Simulation summary

formula  method  result
molybdite (molybdenum trioxide)  GGA-PBEsol  volume of the unit cell (Z = 4) 221.3 Å³; volume per atom 13.83 Å³
C14 YOs2  GGA-PBEsol  volume of the unit cell (12 atoms) 210.3 Å³